Calculated properties

r2SCAN predicts that Dy2Co3Si5 (No. 72) has an E_f of -0.72 eV atom⁻¹.

r2SCAN predicts that Sr7HfN6 (No. 60) has an E_f of -0.96 eV atom⁻¹.

r2SCAN+rVV10 predicts that MgCl6 (No. 12) has an E_f of -1.05 eV atom⁻¹.

r2SCAN+rVV10 gives CsTlSnCl4 (I4mm) an E_f of -1.50 eV atom⁻¹.

r2SCAN predicts that MoPd6Au (No. 123) has an E_f of -0.10 eV atom⁻¹.

PBEsol predicts that Sc6TeS12 (R-3) has an E_f of -1.45 eV atom⁻¹.

r2SCAN predicts that Zr3PN (Cmcm) has an E_f of -1.55 eV atom⁻¹.

HSE06+D3 gives N2SeS2Cl (No. 61) an E_f of 0.33 eV atom⁻¹.

r2SCAN+rVV10 predicts that Fr5KH6 (C2/m) has an E_f of -0.23 eV atom⁻¹.

revTPSS gives Tl2TeBr6 (P4/mnc) an E_f of -0.61 eV atom⁻¹.

r2SCAN predicts that ScCo2AlC (Cmcm) has an E_f of -0.30 eV atom⁻¹.

OFR2 gives ScTe4 (P4/mcc) an E_f of -0.62 eV atom⁻¹.